First-principles data

| Compound | Symmetry | Functional | Temperature coefficient of resistance (TCR) at 300 K [% per K] | 77 K resistivity [μΩ·cm] | 300 K resistivity of a 8 nm line along the most conductive of the three axes [μΩ·cm] | 300 K current-weighted mean free path of conduction electrons [nm] | Drude relaxation time at 300 K [fs] | Wiedemann–Franz estimate of κe at T = 300 K [W m⁻¹ K⁻¹] |
|---|---|---|---|---|---|---|---|---|
| Ni2AuGe4 | R-3m | DFT-r2SCAN | 0.36 | 2.5 | 22 | 9.8 | 11 | 53 |